[r2SCAN+rVV10] C5H8NO4Tl in P21, No. 4: average partial charge on thallium by Bader partitioning = 0.80 e, average partial charge on carbon by Bader partitioning = 0.75 e, average partial charge on oxygen by Bader partitioning = -1.28 e, average partial charge on nitrogen by Bader partitioning = -1.18 e, average partial charge on hydrogen by Bader partitioning = 0.22 e
[r²SCAN] CoNi2Pt in I4/mmm: average partial charge on cobalt by Bader partitioning = 0.42 e, average partial charge on nickel by Bader partitioning = 0.17 e, average partial charge on platinum by Bader partitioning = -0.76 e
[r²SCAN] Ba4InSn in C2/c, No. 15: average partial charge on barium by Bader partitioning = 1.05 e, average partial charge on indium by Bader partitioning = -1.88 e, average partial charge on tin by Bader partitioning = -2.30 e
[r²SCAN] Zr6SiTe2 in P-62m, No. 189: average partial charge on zirconium by Bader partitioning = 0.94 e, average partial charge on silicon by Bader partitioning = -2.14 e, average partial charge on tellurium by Bader partitioning = -1.74 e
[r²SCAN] TaCu2Zn3 in P4/mmm: average partial charge on tantalum by Bader partitioning = 0.56 e, average partial charge on copper by Bader partitioning = -0.18 e, average partial charge on zinc by Bader partitioning = -0.07 e
[r²SCAN] ReMnIr6 in P4/mmm, No. 123: average partial charge on rhenium by Bader partitioning = 0.86 e, average partial charge on manganese by Bader partitioning = 1.02 e, average partial charge on iridium by Bader partitioning = -0.31 e
[r2SCAN+rVV10] K4Ag3Cl10 in I4/mmm, No. 139: average partial charge on potassium by Bader partitioning = 0.89 e, average partial charge on silver by Bader partitioning = 0.83 e, average partial charge on chlorine by Bader partitioning = -0.61 e
[r²SCAN] CsOsO4 in I41/a: average partial charge on cesium by Bader partitioning = 0.93 e, average partial charge on osmium by Bader partitioning = 2.59 e, average partial charge on oxygen by Bader partitioning = -0.88 e
[r²SCAN] CaPtIn4 in Cmcm, No. 63: average partial charge on calcium by Bader partitioning = 1.39 e, average partial charge on platinum by Bader partitioning = -1.52 e, average partial charge on indium by Bader partitioning = 0.03 e
[r²SCAN] KCa2IO6 in Pmn21: average partial charge on potassium by Bader partitioning = 0.85 e, average partial charge on calcium by Bader partitioning = 1.62 e, average partial charge on iodine by Bader partitioning = 3.65 e, average partial charge on oxygen by Bader partitioning = -1.29 e
[r²SCAN] CsLiMo3O10 in Pnma: average partial charge on cesium by Bader partitioning = 0.93 e, average partial charge on lithium by Bader partitioning = 0.91 e, average partial charge on molybdenum by Bader partitioning = 2.80 e, average partial charge on oxygen by Bader partitioning = -1.02 e
[r2SCAN+U+rVV10] RbPbCuCl5 in C2/c, No. 15: average partial charge on rubidium by Bader partitioning = 0.88 e, average partial charge on lead by Bader partitioning = 1.35 e, average partial charge on copper by Bader partitioning = 1.00 e, average partial charge on chlorine by Bader partitioning = -0.65 e
[r²SCAN] LaCuPb in P63/mmc, No. 194: average partial charge on lanthanum by Bader partitioning = 1.52 e, average partial charge on copper by Bader partitioning = -0.40 e, average partial charge on lead by Bader partitioning = -1.13 e
[r²SCAN] ScAg6Si2 in P4/mmm, No. 123: average partial charge on scandium by Bader partitioning = 1.61 e, average partial charge on silver by Bader partitioning = -0.14 e, average partial charge on silicon by Bader partitioning = -0.39 e
[r²SCAN] La3NiAl3Sn2 in P-62m, No. 189: average partial charge on lanthanum by Bader partitioning = 1.32 e, average partial charge on nickel by Bader partitioning = -1.33 e, average partial charge on aluminum by Bader partitioning = 0.10 e, average partial charge on tin by Bader partitioning = -1.47 e
[r2SCAN+U] Cr2MoF8 in C2/m: average partial charge on chromium by Bader partitioning = 1.87 e, average partial charge on molybdenum by Bader partitioning = 2.22 e, average partial charge on fluorine by Bader partitioning = -0.75 e